Compound; Space group; Functional; Hull distance [meV/atom]; Cohesive energy per atom [eV/atom]; DOS(EF) [per eV per atom]; Sommerfeld parameter γ from the bare DOS at EF [mJ/(mol K²)]; Density ρ [g/cm^3]; Formation energy per atom including spin-orbit coupling [eV/atom]
Al2 Pt1 Si1 Sr1; I4mm; r2SCAN meta-GGA; 0.0; 4.70; 0.34; 4.00; 6.17; -0.831